DFT results

Ba2FeNbO6 (P4/mmm); r²SCAN (remark: other calculations of this phase find no net moment); magnetic moment per formula unit 4.71 μB
CaPtGa (Pnma); r²SCAN; total moment μ_tot 0.00 μB per formula unit
epsilon-tetramanganese nitride; HSE06; magnetic moment 15.44 μB per formula unit
Ba2MgZn4Ga3 (P-4m2, No. 115); r²SCAN; total magnetic moment per formula unit 0.47 μB